Computed values

Calculations on TiNbGe (space group I4/mmm) with PBEsol yield an atomic volume of 16.6 Å³ per atom.
Calculations on Y6SiTe3S2 (space group C2/m) with r2SCAN+rVV10 yield a DOS at EF of 0.37 per eV per atom.
With r²SCAN, we obtain for CePd2Sn2 (space group P21/m) a 5d-projected electron count per Ce site in the occupied bands of 2.0, a normalized first moment of the occupied Ce 5d projected density of states about EF of -2.20 eV, a 4f-projected electron count per Ce site in the occupied bands of 1.2, a normalized first moment of the occupied Ce 4f projected density of states about EF of -0.57 eV, a 4d-projected electron count per Pd site in the occupied bands of 9.3 and a normalized first moment of the occupied Pd 4d projected density of states about EF of -3.43 eV.
Calculations on Sr2Si(100) with a Mg(10-10) overlayer with r2SCAN+rVV10 yield a smallest cross-interface atomic separation of 3.01 Å and an interface dipole potential of 1.88 eV.
With r2SCAN+rVV10, we obtain for Na2ZnSi5 (space group I-42d) a total magnetic moment per atom of 0.00 μB per atom.
With r²SCAN, we obtain for ZrSn3F10 (space group Cmcm) an E above hull of 68 meV/atom, a cohesive energy per atom of 4.66 eV per atom, a crystal density of 5.07 g/cm³ and a heat of formation with spin-orbit effects included of -2.918 eV per atom.
Calculations on the (001) surface of Sr10Bi4O3 (space group I4/mmm) with r²SCAN yield a surface formation energy of 0.15 J/m^2.
Calculations on BaAl2Ge2 (space group I4/mmm) with r²SCAN yield a 5p-projected electron count per Ba site in the occupied bands of 5.9, a normalized first moment of the occupied Ba 5p projected density of states about EF of -13.89 eV, a 3p-projected electron count per Al site in the occupied bands of 2.2, a normalized first moment of the occupied Al 3p projected density of states about EF of -3.79 eV, a 4s-projected electron count per Ge site in the occupied bands of 1.5 and a normalized first moment of the occupied Ge 4s projected density of states about EF of -8.27 eV.
Calculations on Ce3ScHf2P6 (space group C2/m) with r²SCAN yield a NN Hf–P separation of 2.67 Å, a NN Sc–P separation of 2.69 Å and a NN Ce–P separation of 2.88 Å.
Calculations on TaMoN(001) with a Co2B(110) overlayer with r2SCAN+rVV10 yield a work of separation of 2.87 J/m^2, a smallest cross-interface atomic separation of 1.91 Å and a contact potential difference Φ(film) − Φ(substrate) of 1.92 eV.
Calculations on KBr2F8 (space group C2/m) with r2SCAN+rVV10 yield an atomic volume of 17.1 Å³ per atom.
With r²SCAN, we obtain for a (01-12) slab of Zr3NbC4 (space group R-3m) (a half-occupied layer of C termination above a half-occupied layer of Zr, a half-occupied layer of C and ZrNb) an isotropic surface stress f (tensile positive) of 0.1 N/m.